DFT results

crystal, symmetry, system, functional, remark, result, experimental value
Ti2Fe, I4/mmm, "(110) surface, 8.3 Å film", DFT (LDA), doubtful: it includes the strain energy of another functional's geometry, specific surface energy 2.21 J m-2, -
orthorhombic lanthanum orthotantalate, -, Ti_Ta, hybrid DFT (HSE06), "The perfect crystal gains by a distortion that a defect or a carrier set off in another calculation, so it is probably unstable at 0 K, and these numbers are for the undistorted form", E(+3/+1) - E_VBM 1.03 eV; E_CBM - E(+3/+1) 3.93 eV; E(+1/-1) - E_VBM 1.36 eV; E_CBM - E(+1/-1) 3.60 eV; E(-1/-2) - E_VBM 4.41 eV; E_CBM - E(-1/-2) 0.55 eV, -
tetragonal SrAgIn₆, P4/mmm, -, DFT (r2SCAN), -, electric field gradient (EFG) Vzz at strontium nuclei 1.18 ×10²¹ V/m²; electric field gradient asymmetry η at the strontium nucleus 0.00; Sr NQCC (absolute value) 8.74 MHz; highest nuclear quadrupole resonance frequency of strontium 1.46 MHz; electric field gradient (EFG) Vzz at silver nuclei 1.77 ×10²¹ V/m²; electric field gradient asymmetry η at the silver nucleus 0.00, -
TaMo3C2N2, P-6m2, "(11-20) surface, 4.3 Å film", optB88-vdW, -, density of electronic states g(E) within roughly 0.2 eV on either side of the Fermi level 0.655 states/eV per atom, -
orthorhombic Cs₃PaSe₄, Cmmm, -, r2SCAN+rVV10, -, effective mass of electrons along the crystallographic c axis 2.7 m_e; electron effective mass along the a axis 24 m_e, -
MnFeCl5, C2/c, -, r2SCAN+U+rVV10, -, effective electron mass at 3° to the c direction 2.3 m_e; electron effective mass at 3° from the normal to the bc plane 7.2 m_e; electron effective mass along [010] 9.1 m_e, -
monoclinic Ti₂V₂O₇, C2/m, -, r2SCAN+DMFT at 600 K, -, magnetic-ion contribution to the states at the poorer edge of the DMFT gap (0 if there is no gap or a wide band sets it) 40 %, -
trigonal Bi₄In₂S₉, P-3c1, holes, HSE06 + SOC, -, thermopower S with 1e+18 carriers/cm³ at 300 K 433 uV/K; thermopower S with 1e+19 carriers/cm³ at 300 K 242 uV/K, -
cubic Pt₇Ge, Fm-3m, [110] axis strained uniaxially by +2%, hybrid DFT (HSE06), -, calculated E_gap 0.00 eV, -
orthorhombic LiCrAsO, Pmma, -, DFT (r2SCAN), -, Cr NQCC (absolute value) 32.7 MHz; highest nuclear quadrupole resonance frequency of chromium 16.4 MHz; electric field gradient (EFG) Vzz at arsenic nuclei -17.4 ×10²¹ V/m²; electric field gradient asymmetry η at the arsenic nucleus 0.94; As NQCC (absolute value) 131 MHz; highest nuclear quadrupole resonance frequency of arsenic 74.5 MHz, -
orthorhombic ordered Ta₀.₀₆₂₅Nb₀.₉₃₇₅, Cmmm, -, DFT (r2SCAN), -, D(EF) 1.37 per eV per atom, -
hexagonal Ti₆Ge₂Si, P-62m, -, DFT (r2SCAN), -, stiffness matrix element C11 266 GPa; stiffness matrix element C12 86.9 GPa; stiffness matrix element C13 99.6 GPa; stiffness matrix element C33 189 GPa; stiffness matrix element C44 97.6 GPa, -
orthorhombic La₃InTe₂, Immm, -, r2SCAN+rVV10, -, enthalpy of formation -1.43 eV atom⁻¹, -
C15 CaAl2, Fd-3m, -, DFT (r2SCAN), -, enthalpy of formation -0.37 eV atom⁻¹, formation enthalpy -100 kJ/mol
DyErO2S, P3m1, -, r2SCAN shifted to the HSE06 gap, -, long-wavelength refractive index 2.16; electronic contribution to the dielectric constant 4.66; n at 589 nm 2.21; optical anisotropy Δn in the long-wavelength limit 0.001; birefringence (λ = 589 nm) 0.000; Abbe coefficient 31, -
monoclinic TiICl₃, P2₁/m, -, r2SCAN+rVV10, -, enthalpy of formation -1.61 eV atom⁻¹, -
tetragonal MgZnCu₂N, P4/mmm, -, MACE-MPA-0 (machine-learned potential), doubtful: it relaxed to a cell whose proportions differ from the given one's by over 8%, elastic constant C44 9.06 GPa; ω_max(Γ) of the simulation cell 481.6 cm⁻¹; VRH Poisson's ratio 0.395; vL (polycrystal) 4.495 km/s; polycrystalline transverse sound velocity 1.871 km/s; elastic Debye temperature θD 265.5 K, -
rhombohedral Mg₅Pd₅Sb(0001) surface, R3m, -, r2SCAN+rVV10, -, specific surface energy 0.81 J m-2, -
TaNbCSe2, P3m1, -, r2SCAN+rVV10, -, reflectance dip wavelength 510 nm; reflectivity at the dip 33 %, -
Sc3ZnO, P63/m, -, PBEsol+U, -, mean atomic volume 16.4 Å^3/atom, -
Pt2Ge3Se5, R-3m, at 6 GPa, DFT (PBEsol), doubtful, density of electronic states g(E) within roughly 0.2 eV on either side of the Fermi level 0.400 states/eV per atom, -
monoclinic Y₆SbTe₃S₂, C2/m, -, r2SCAN+rVV10, -, incompressibility 74 GPa, -
Na3YF8, Immm, -, DFT (r2SCAN), -, enthalpy of formation -2.92 eV atom⁻¹, -
orthorhombic Y₂Ni₂In, Cmmm, -, DFT (r2SCAN), -, ħω_p 4.4 eV; ⟨v_F²⟩^(1/2) 0.54 ×10⁶ m/s; total DOS at the Fermi level (both spins) 0.51 per eV per atom; electron-phonon coupling strength 0.27; electron-phonon coupling parameter for transport 0.29; energy below which phonons contribute 50% of the transport coupling constant λtr 14 meV, -
orthorhombic Ti₆GeSb, Amm2, periodic 1/1 multilayer, DFT (r2SCAN), -, mean separation ⟨d⟩ between germanium and its 12 closest neighbors 2.873 angstrom, -
orthorhombic perovskite thulium nickelate, -, -, hybrid DFT (HSE06), 4f moments left out, max abs(m) in Ni atomic spheres 1.02 Bohr magnetons, -
monoclinic TlAgRhMo₂O₃(PO₄)₃, P2₁/m, -, r2SCAN+U, -, largest site-resolved magnetic moment 0.44 Bohr magnetons; magnetic polarization J 0.00 T; energy change from FM to the most stable non-FM ordering -69 meV per magnetic atom, -
orthorhombic titania (TiO₂), Pbcn, -, hybrid DFT (HSE06), -, low-frequency dielectric constant 300.7, "TiO2 (rutile, P42/mnm): static permittivity 100 (ceramic)"
triclinic C₉H₁₂Cl₂N₄, P-1, -, DFT (r2SCAN), -, r²SCAN bandgap excluding SOC 3.63 eV, -
Rh2PdZn3, Cmmm, -, DFT (r2SCAN), -, partial DOS of Rh 4d states at EF per eV and Rh atom 0.71; partial DOS of Pd 4d states at EF per eV and Pd atom 0.23; partial DOS of Zn 3d states at EF per eV and Zn atom 0.015, -
hexagonal Nb₂B₂C, P-6m2, -, DFT (r2SCAN), -, enthalpy of formation -0.69 eV atom⁻¹, -
orthorhombic BaGdAuSe₂S, Cmcm, -, r2SCAN+rVV10, -, effective hole mass parallel to a 0.29 m_e; hole effective mass along b 1.0 m_e; effective mass of holes in the c direction 1.3 m_e, -